Computed values

r2SCAN + SOC run on In7 Te10 (space group R32, No. 155) (remark: The undoped crystal's own electrons and holes change the coefficient by 10 μV/K or more up to 10¹⁸ per cm³ at 900 K, and the second set's often at heavier doping and lower temperature too. Those values hang on the gap, and on giving electrons and holes the same relaxation time. r2SCAN usually makes a gap too narrow. In the DFT code and without spin-orbit coupling, HSE06 gives these bands a gap of 1.72 eV) finished: Seebeck coefficient Sa of the undoped material at 600 K = -331 uV/K, Seebeck coefficient Sa of the undoped material at 900 K = -201 uV/K, Seebeck coefficient along c at zero doping and T = 600 K = -367 uV/K, Seebeck coefficient along c at zero doping and T = 900 K = -265 uV/K
r2SCAN + SOC run on As1 P1 Rh1 (space group P2_1/c, No. 14) (remark: The undoped crystal's own electrons and holes change the coefficient by 10 μV/K or more up to 10¹⁸ per cm³ at 600 K and up to 10¹⁹ at 900 K, and the second set's often at heavier doping and lower temperature too. Those values hang on the gap, and on giving electrons and holes the same relaxation time. r2SCAN usually makes a gap too narrow. HSE06 gives these bands a gap of 0.87 eV) finished: thermoelectric power of the undoped crystal along its lowest-resistivity direction at 300 K = 826 uV/K, thermoelectric power of the undoped crystal along its lowest-resistivity direction at 600 K = 409 uV/K, thermoelectric power of the undoped crystal along its lowest-resistivity direction at 900 K = 281 uV/K, S (undoped, second-best conducting axis, 300 K) = 838 uV/K, S (undoped, second-best conducting axis, 600 K) = 434 uV/K, S (undoped, second-best conducting axis, 900 K) = 296 uV/K
r2SCAN + SOC run on Ba1 Cu1 S1 Te2 Y1 (space group Cmcm, No. 63) (remark: The undoped crystal's own electrons and holes change the coefficient by 10 μV/K or more up to 10¹⁹ per cm³ at 900 K, and the second set's often at heavier doping and lower temperature too. Those values hang on the gap, and on giving electrons and holes the same relaxation time. r2SCAN usually makes a gap too narrow. HSE06 gives these bands a gap of 1.06 eV) finished: Seebeck coefficient S of the undoped material at 600 K = -115 uV/K, Seebeck coefficient S of the undoped material at 900 K = -109 uV/K
HSE06 + SOC run on As1 Au1 Sn1 (space group C2, No. 5) finished: Seebeck coefficient S of the undoped material at 300 K = -59 uV/K, Seebeck coefficient S of the undoped material at 600 K = -48 uV/K, Seebeck coefficient S of the undoped material at 900 K = -32 uV/K
r2SCAN + SOC run on In2GaAs3 (space group I-4m2) (remark: The undoped crystal's own electrons and holes change the coefficient by 10 μV/K or more up to 10¹⁹ per cm³ at 600 K and up to 10¹⁹ at 900 K, and the second set's often at heavier doping and lower temperature too. Those values, of which some even have their sign reversed, hang on the gap, and on giving electrons and holes the same relaxation time. r2SCAN usually makes a gap too narrow. HSE06 gives these bands a gap of 0.49 eV) finished: Seebeck coefficient S of the undoped material at 600 K = -140 uV/K, Seebeck coefficient S of the undoped material at 900 K = -104 uV/K
HSE06 + SOC run on anti-K2NiF4-type Sr4Sb2O finished: Seebeck coefficient Sa of the undoped material at 900 K = -258 uV/K, Seebeck coefficient along c at zero doping and T = 900 K = -104 uV/K
r2SCAN + SOC run on P3 Rb2 (space group Fmmm, No. 69) (remark: The undoped crystal's own electrons and holes change the coefficient by 10 μV/K or more up to 10¹⁸ per cm³ at 900 K, and the second set's often at heavier doping and lower temperature too. Those values hang on the gap, and on giving electrons and holes the same relaxation time. r2SCAN usually makes a gap too narrow. HSE06 gives these bands a gap of 1.35 eV) finished: Seebeck coefficient S of the undoped material at 600 K = -150 uV/K, Seebeck coefficient S of the undoped material at 900 K = -78 uV/K
r2SCAN + SOC run on Sb1 Sc1 Se3 (space group R3m, No. 160) (remark: The undoped crystal's own electrons and holes change the coefficient by 10 μV/K or more up to 10¹⁸ per cm³ at 900 K, and the second set's often at heavier doping and lower temperature too. Those values hang on the gap, and on giving electrons and holes the same relaxation time. r2SCAN usually makes a gap too narrow. HSE06 gives these bands a gap of 0.98 eV) finished: Seebeck coefficient S of the undoped material at 600 K = 162 uV/K, Seebeck coefficient S of the undoped material at 900 K = 137 uV/K
HSE06 + SOC run on Bi1 Ca2 (space group I4/mmm, No. 139) finished: Seebeck coefficient S of the undoped material at 300 K = -195 uV/K, Seebeck coefficient S of the undoped material at 600 K = -203 uV/K, Seebeck coefficient S of the undoped material at 900 K = -192 uV/K
HSE06 + SOC run on I1 Sb1 Se1 (space group Pnma, No. 62) finished: Seebeck coefficient S of the undoped material at 900 K = -615 uV/K
r2SCAN + SOC run on Cu2ZnGeSe2S2 (space group Pmn21) (remark: The undoped crystal's own electrons and holes change the coefficient by 10 μV/K or more up to 10¹⁸ per cm³ at 600 K and up to 10¹⁹ at 900 K, and the second set's often at heavier doping and lower temperature too. Those values, of which some even have their sign reversed, hang on the gap, and on giving electrons and holes the same relaxation time. r2SCAN usually makes a gap too narrow. HSE06 gives these bands a gap of 1.45 eV) finished: Seebeck coefficient Sa of the undoped material at 600 K = -248 uV/K, Seebeck coefficient Sa of the undoped material at 900 K = -210 uV/K, Seebeck tensor component Sbb at 600 K without doping = -442 uV/K, Seebeck tensor component Sbb at 900 K without doping = -280 uV/K, Seebeck coefficient along c at zero doping and T = 600 K = -462 uV/K, Seebeck coefficient along c at zero doping and T = 900 K = -294 uV/K
r2SCAN + SOC run on As1 Ga3 Se3 (space group Cm, No. 8) (remark: The undoped crystal's own electrons and holes change the coefficient by 10 μV/K or more up to 10¹⁸ per cm³ at 900 K, and the second set's often at heavier doping and lower temperature too. Those values hang on the gap, and on giving electrons and holes the same relaxation time. r2SCAN usually makes a gap too narrow. HSE06 gives these bands a gap of 1.31 eV) finished: thermoelectric power of the undoped crystal along its lowest-resistivity direction at 600 K = -220 uV/K, thermoelectric power of the undoped crystal along its lowest-resistivity direction at 900 K = -144 uV/K, S (undoped, second-best conducting axis, 600 K) = -675 uV/K, S (undoped, second-best conducting axis, 900 K) = -497 uV/K, S (undoped, third-best conducting axis, 600 K) = -617 uV/K, S (undoped, third-best conducting axis, 900 K) = -440 uV/K